| formula | space group | functional | result |
|---|---|---|---|
| hexagonal C6O3N6 | P6_3/m | r2SCAN+rVV10 | ab-plane effective electron mass 2.6 mₑ; me* along c 5.3 mₑ |
| tetragonal Zr3Mn2Au | P4/mmm | r2SCAN meta-GGA | absolute value of the spin moment μS at the Mn site (SOC included) 3.72 Bohr magnetons; spin contribution to the total magnetic moment with SOC 4.73 μB per formula unit |